monoclinic C₆H₈N₂OS (P2₁/c, #14)
functional: r²SCAN+rVV10
N 2p orbital occupancy per atom: 3.4
mean energy of the filled nitrogen 2p states measured from the valence band edge: -5.68 eV
S 3p orbital occupancy per atom: 4.4
mean energy of the filled sulfur 3p states measured from the valence band edge: -1.26 eV

Ti4Zn5Al2 (P2/m)
functional: r2SCAN
Ti 3d orbital occupancy per atom: 3.1
centroid of the occupied Ti 3d PDOS (EF = 0): -1.43 eV
Zn 3d orbital occupancy per atom: 9.9
centroid of the occupied Zn 3d PDOS (EF = 0): -7.34 eV
Al 3p orbital occupancy per atom: 2.7
centroid of the occupied Al 3p PDOS (EF = 0): -3.38 eV

V2Rh5Ge (Pbam)
functional: r2SCAN
Ge 4p orbital occupancy per atom: 2.9
centroid of the occupied Ge 4p PDOS (EF = 0): -4.68 eV

rhombohedral Cs₂BaBe₂F₈ (R-3m, #166)
functional: r2SCAN
Cs 5p orbital occupancy per atom: 5.9
mean energy of the filled cesium 5p states measured from the valence band edge: -4.18 eV
Ba 5p orbital occupancy per atom: 5.9
mean energy of the filled barium 5p states measured from the valence band edge: -8.44 eV
F 2p orbital occupancy per atom: 5.7
mean energy of the filled fluorine 2p states measured from the valence band edge: -1.09 eV

triclinic C₉H₁₁BBrF₄FeO₂Sb (P-1, #2)
functional: r²SCAN+rVV10
H 1s orbital occupancy per atom: 0.7
mean energy of the filled hydrogen 1s states measured from the valence band edge: -5.36 eV
B 2p orbital occupancy per atom: 0.8
mean energy of the filled boron 2p states measured from the valence band edge: -6.13 eV
C 2p orbital occupancy per atom: 2.8
mean energy of the filled carbon 2p states measured from the valence band edge: -4.30 eV

tetragonal LiAlBr₄ (lithium aluminum tetrabromide) (I-4, #82)
functional: r²SCAN+rVV10
Al 3p orbital occupancy per atom: 1.6
Br 4p orbital occupancy per atom: 5.4
mean energy of the filled bromine 4p states measured from the valence band edge: -1.27 eV

monoclinic Hg₂PCl₂ (C2/m, #12)
functional: r²SCAN+rVV10
Hg 5d orbital occupancy per atom: 9.9
mean energy of the filled mercury 5d states measured from the valence band edge: -6.08 eV
P 3p orbital occupancy per atom: 3.8
Cl 3p orbital occupancy per atom: 5.7
mean energy of the filled chlorine 3p states measured from the valence band edge: -1.93 eV

monoclinic Sc₄Ni₂GaGe₄ (C2/m, #12)
functional: r2SCAN
Sc 3d orbital occupancy per atom: 1.9
centroid of the occupied Sc 3d PDOS (EF = 0): -2.11 eV
Ni 3d orbital occupancy per atom: 8.9
centroid of the occupied Ni 3d PDOS (EF = 0): -2.11 eV
Ga 4s orbital occupancy per atom: 1.1
centroid of the occupied Ga 4s PDOS (EF = 0): -6.76 eV

monoclinic Ca₃SnSi₂O₉ (P2₁/c, #14)
functional: r2SCAN
Sn 5s orbital occupancy per atom: 0.7
mean energy of the filled tin 5s states measured from the valence band edge: -6.18 eV
Sn 5p orbital occupancy per atom: 0.9
mean energy of the filled tin 5p states measured from the valence band edge: -3.57 eV
Si 3p orbital occupancy per atom: 0.9
mean energy of the filled silicon 3p states measured from the valence band edge: -3.96 eV

NaYSn2Cl8 (P2/m)
functional: r²SCAN+rVV10
Y 4d orbital occupancy per atom: 1.6
Sn 5s orbital occupancy per atom: 2.0
mean energy of the filled tin 5s states measured from the valence band edge: -4.48 eV
Sn 5p orbital occupancy per atom: 1.3
Cl 3p orbital occupancy per atom: 5.5
mean energy of the filled chlorine 3p states measured from the valence band edge: -2.61 eV

orthorhombic Sc₂Mg₅In (Amm2, #38)
functional: r2SCAN
Sc 3d orbital occupancy per atom: 2.2
centroid of the occupied Sc 3d PDOS (EF = 0): -1.07 eV
In 5s orbital occupancy per atom: 1.5
centroid of the occupied In 5s PDOS (EF = 0): -5.82 eV
In 5p orbital occupancy per atom: 3.4
centroid of the occupied In 5p PDOS (EF = 0): -2.35 eV

tetragonal CsCuF₄ (I4/mcm, #140)
functional: r2SCAN
Cs 5p orbital occupancy per atom: 6.0
mean energy of the filled cesium 5p states measured from the valence band edge: -4.29 eV
Cu 3d orbital occupancy per atom: 8.8
mean energy of the filled copper 3d states measured from the valence band edge: -2.06 eV
F 2p orbital occupancy per atom: 5.6
mean energy of the filled fluorine 2p states measured from the valence band edge: -1.84 eV

Sr10Mg5W3Mo2O30 (I4/m)
functional: r2SCAN
W 5d orbital occupancy per atom: 3.1
mean energy of the filled tungsten 5d states measured from the valence band edge: -4.18 eV
Mo 4d orbital occupancy per atom: 3.3
mean energy of the filled molybdenum 4d states measured from the valence band edge: -4.19 eV
O 2p orbital occupancy per atom: 5.1
mean energy of the filled oxygen 2p states measured from the valence band edge: -2.05 eV

hexagonal SrPd₃Al₂ (P6/mmm, #191)
functional: r2SCAN
Pd 4d orbital occupancy per atom: 9.4
centroid of the occupied Pd 4d PDOS (EF = 0): -3.60 eV
Al 3p orbital occupancy per atom: 2.2
centroid of the occupied Al 3p PDOS (EF = 0): -3.20 eV

Cs2TeAt6 (Fm-3m)
functional: r²SCAN+rVV10
At 6p orbital occupancy per atom: 5.3
mean energy of the filled astatine 6p states measured from the valence band edge: -1.35 eV

monoclinic Pd₃Ag₂As₂ (C2/m, #12)
functional: r2SCAN
Pd 4d orbital occupancy per atom: 9.3
centroid of the occupied Pd 4d PDOS (EF = 0): -3.25 eV
Ag 4d orbital occupancy per atom: 9.8
centroid of the occupied Ag 4d PDOS (EF = 0): -4.45 eV
As 4s orbital occupancy per atom: 1.7
centroid of the occupied As 4s PDOS (EF = 0): -11.32 eV